First-principles data

Calculations on RuAg6F12 (space group No. 148) with r2SCAN yield a DOS-weighted average phonon frequency ω_av of 198 1/cm, a Debye temperature Θ_D based on the mean phonon frequency ⟨ω⟩ of 380 K, a width of the widest forbidden frequency range between phonon bands of 106 1/cm, a zero-point energy of 36.9 meV per atom and a c_v at 298 K of 0.438 J/(g K).
Calculations on Si(110)/CoSi2(110) heterointerface with As atoms occupying Si sites (1.59·10¹⁴ at./cm²) with r2SCAN (remark: an idealized interface; this method failed its lab check) yield an electron barrier height of 0.18 eV and a Schottky barrier height to p-type material, φ_Bp of 0.60 eV.